{"compound": "monoclinic Sc3Te4", "space_group": "C2/m", "method": "r2SCAN+rVV10", "magnetic moment [μB/formula unit]": 0.00}
{"compound": "Sc3AlB", "space_group": "Pm-3m", "method": "r2SCAN", "magnetic moment [μB/formula unit]": 0.00}
{"compound": "CoGeO3", "space_group": "R32", "method": "PBEsol", "remark": "another spin order may be lower", "magnetic moment [μB/formula unit]": 3.0}
{"compound": "monoclinic Sr2LaRuO6", "space_group": "C2/m", "method": "r2SCAN", "magnetic moment [μB/formula unit]": 0.00}
{"compound": "orthorhombic Mg3Cu3Ga8", "space_group": "Immm", "method": "r2SCAN", "magnetic moment [μB/formula unit]": 0.00}
{"compound": "trigonal Mn2Rh3Sb", "space_group": "P-3m1", "method": "AM05", "magnetic moment [μB/formula unit]": 9.25}
{"compound": "SmO", "space_group": "Fm-3m", "method": "LAK", "remark": "another spin order may be lower", "magnetic moment [μB/formula unit]": 5.93}
{"compound": "orthorhombic KMnOF3", "space_group": "Pbam", "method": "PBE+U", "remark": "another spin order may be lower", "magnetic moment [μB/formula unit]": 3.0}
{"compound": "PtNi4", "space_group": "I4/m", "method": "PBEsol", "magnetic moment [μB/formula unit]": 2.86}
{"compound": "tetragonal Ba4PbAcIn2O10", "space_group": "P4/mmm", "method": "PBEsol", "magnetic moment [μB/formula unit]": 0.00}
{"compound": "monoclinic KCuAu2S2", "space_group": "P2_1/m", "method": "PBEsol", "magnetic moment [μB/formula unit]": 0.00}
{"compound": "hexagonal Nb9As4S8", "space_group": "P-62m", "method": "B3LYP", "magnetic moment [μB/formula unit]": 0.00}
{"compound": "Rb4Cu4Br8Cl3", "space_group": "P4/mmm", "method": "r2SCAN+rVV10", "magnetic moment [μB/formula unit]": 0.50}
{"compound": "Hf2TaRu5B2", "space_group": "P4/mbm", "method": "r2SCAN", "magnetic moment [μB/formula unit]": 0.00}
{"compound": "trigonal SbTe", "space_group": "P-3m1", "method": "optB86b-vdW", "magnetic moment [μB/formula unit]": 0.00}
{"compound": "triclinic Rb2SiTe3", "space_group": "P-1", "method": "r2SCAN+rVV10", "magnetic moment [μB/formula unit]": 0.00}
{"compound": "tetragonal La3MnN4H", "space_group": "I4/mcm", "method": "r2SCAN", "magnetic moment [μB/formula unit]": 0.00}
{"compound": "cubic Sr21Bi8Br18", "space_group": "Fm-3m", "method": "HSEsol", "magnetic moment [μB/formula unit]": 0.00}
{"compound": "orthorhombic LiYS2", "space_group": "Pmmn", "method": "r2SCANh", "magnetic moment [μB/formula unit]": 0.00}
{"compound": "orthorhombic Ca2CuUS5", "space_group": "Cmc2_1", "method": "r2SCAN", "magnetic moment [μB/formula unit]": 0.00}
{"compound": "orthorhombic magnesium aluminate", "space_group": "Imma", "method": "r2SCAN", "magnetic moment [μB/formula unit]": 0.00}
{"compound": "hexagonal TaRu7", "space_group": "P-6m2", "method": "BEEF-vdW", "magnetic moment [μB/formula unit]": 0.00}
{"compound": "olivine magnesium manganese silicate", "method": "PBE+U", "magnetic moment [μB/formula unit]": 0.00}
{"compound": "orthorhombic Na3BAs2", "space_group": "Ibam", "method": "r2SCAN", "magnetic moment [μB/formula unit]": 0.00}